First-principles data

Electron transport in Al₂SnO₄ (No. 40) was studied in HSE06 + spin-orbit coupling, where its peak τ-scaled power factor σS²/τ at 300 K equals 13 ×10¹⁰ W/(m K² s), its peak τ-scaled power factor σS²/τ at 600 K equals 31 ×10¹⁰ W/(m K² s) and its peak τ-scaled power factor σS²/τ at 900 K equals 44 ×10¹⁰ W/(m K² s).

Within r²SCAN, Pd3S (Cmcm) is found to have a phonon cutoff energy of 47 meV.

Within r²SCAN, Hf₅TaRu₄ (No. 123) is found to have an electron occupation of the 5d subshell per hafnium atom of 2.9, a hafnium 5d band centre (filled states only, Fermi level at zero) of -2.67 eV, an electron occupation of the 5d subshell per tantalum atom of 4.0, a tantalum 5d band centre (filled states only, Fermi level at zero) of -1.60 eV, an electron occupation of the 4d subshell per ruthenium atom of 7.4 and a ruthenium 4d band centre (filled states only, Fermi level at zero) of -2.75 eV.

As₃SI₇ (No. 8) was studied in r2SCAN+rVV10, where its Bader partial charge averaged over As sites equals 0.69 e, its Bader partial charge averaged over S sites equals -0.58 e and its Bader partial charge averaged over I sites equals -0.21 e.

Within r2SCAN with HSE06 band edges, an Er₃Si₅/AlAs (110) Schottky junction (remark: this method failed a lab check: a barrier's change between two contacts on one III–V crystal; this method failed a lab check: a barrier's change between two nitrides or other such compounds on Si or Ge; 4f levels left out) is found to have an n-type barrier height of 0.64 eV and a p-type barrier height of 1.35 eV.

Within r2SCAN+rVV10 with HSE06 band edges, Fm-3m NaBr(110) on I-42d CuGaS2(101), fit 2 is found to have a valence-band offset (NaBr minus CuGaS₂) of -2.52 eV and a conduction-band offset (NaBr minus CuGaS₂) of 0.630 eV.

Within r2SCAN with HSE06 band edges, W on Ta's site in TlTaS3 (Pnma) (in the growth that favours it most) is found to have an energy of formation for net charge +1 with the electron chemical potential at the VBM of 0.37 eV, an energy of formation for net charge 0 with the electron chemical potential at the VBM of 1.10 eV and an energy of formation for net charge -1 with the electron chemical potential at the VBM of 2.14 eV.

RbAg₂MnCl₆ (No. 2) was studied in r2SCAN+U+rVV10, where its main component Vzz of the EFG tensor at Rb equals -3.12 ×10²¹ V/m², its EFG asymmetry parameter η at the Rb site equals 0.35, its absolute value of the nuclear quadrupole coupling constant of rubidium equals 10.1 MHz, its maximum rubidium nuclear quadrupole resonance (NQR) frequency equals 5.14 MHz, its main component Vzz of the EFG tensor at Ag equals -2.84 ×10²¹ V/m² and its EFG asymmetry parameter η at the Ag site equals 0.56.

Li₂MnV(PO₄)₂F₂ (No. 2) was studied in r2SCAN+U, where its main component Vzz of the EFG tensor at Li equals 0.128 ×10²¹ V/m², its EFG asymmetry parameter η at the Li site equals 0.31, its absolute value of the nuclear quadrupole coupling constant of lithium equals 0.124 MHz, its maximum lithium nuclear quadrupole resonance (NQR) frequency equals 0.063 MHz, its main component Vzz of the EFG tensor at Mn equals -2.57 ×10²¹ V/m² and its EFG asymmetry parameter η at the Mn site equals 0.85.

Within r2SCAN shifted to the HSE06 gap, CaCd₂As₂ (No. 164) is found to have a calculated offset of the absorption onset above the band gap of 0.08 eV, a photon energy at which the direct absorption coefficient reaches 10 μm⁻¹ of 2.00 eV, an α_direct at λ = 589 nm of 11 per μm and an ideal solar cell efficiency for a 0.5 μm thick absorber with direct absorption only of 28.7 %.

MgTi₃O₆ (No. 148) was studied in r2SCAN+U, where its electron effective mass equals 4.70 m_0.

La₂Rh₂O₇ (No. 227) was studied in r²SCAN, where its DOS at the Fermi level equals 0.25 per eV per atom.